{"compound": "Zn5Cu4Sr2", "space_group": "Fmmm", "method": "r2SCAN meta-GGA", "magnetic moment per formula unit [μB]": 0.00}
{"compound": "PbCl2", "space_group": "P-62m", "method": "r2SCAN+rVV10", "total spin moment per formula unit [μB]": 0.00}
{"compound": "AlGdO3", "space_group": "Imma", "method": "r2SCAN meta-GGA", "net magnetic moment [μB per formula unit]": 0.00}
{"compound": "Pt3Pd3V2", "space_group": "Fmmm", "method": "r2SCAN meta-GGA", "remark": "another spin order may be lower", "magnetic moment per formula unit [μB]": 2.67}
{"compound": "CdCu2GeTeSe3", "space_group": "Cm", "method": "r2SCAN meta-GGA", "total spin moment [μB/formula unit]": 0.00}
{"compound": "GeNbSe", "space_group": "P4/nmm", "method": "r2SCAN meta-GGA", "magnetic moment [μB/formula unit]": 0.00}
{"compound": "Ti2CuTe4", "space_group": "Fd-3m", "method": "r2SCAN meta-GGA", "total magnetic moment per formula unit [μB]": 1.06}
{"compound": "GaBeCuSe3", "space_group": "Cm", "method": "r2SCAN meta-GGA", "magnetic moment per formula unit [μB]": 0.00}